At the r2SCAN level, VMoSiGe3 (space group Cm) shows a transverse speed of sound in a polycrystal of 4.283 km/s and an elastic Debye temperature of 578.3 K.

At the PBEsol level, LaFe2Ga (space group P63/mmc) (on the lattice of LaFe2Si) shows a transverse speed of sound in a polycrystal of 2.402 km/s and an elastic Debye temperature of 307.6 K.

According to r2SCAN, ZnCdHgS3 (space group Cc) has a transverse speed of sound in a polycrystal of 1.934 km/s and an elastic Debye temperature of 226.3 K.

At the PBEsol level, ordered Cs1.5Rb0.5AuBi (space group Pm) shows a transverse speed of sound in a polycrystal of 0.846 km/s and an elastic Debye temperature of 81.78 K.

According to PBEsol, ordered Mg0.75Cd0.25O (space group Pmm2) has a transverse speed of sound in a polycrystal of 3.305 km/s and an elastic Debye temperature of 478.9 K.

According to PBEsol, ordered Ba0.75Ca0.25Se (space group Cmmm) has a transverse speed of sound in a polycrystal of 2.228 km/s and an elastic Debye temperature of 230.6 K.

According to PBEsol, LuAsS2 (space group Cm) has a transverse speed of sound in a polycrystal of 1.731 km/s and an elastic Debye temperature of 197.7 K.

According to PBEsol, AgNi2Co3 (space group P4/mmm) has a transverse speed of sound in a polycrystal of 2.956 km/s and an elastic Debye temperature of 436.0 K.

According to HSE06, AgBiW2O8 (space group P-1) has a transverse speed of sound in a polycrystal of 2.252 km/s and an elastic Debye temperature of 312.6 K.